With PET-MAD-S 1.6 (machine-learned potential), we obtain for CdZn4SSe4 (space group Imm2) a unit cell volume of 463.6 Å³, a number of formula units Z of 2 and a volume per atom of 23.18 Å³.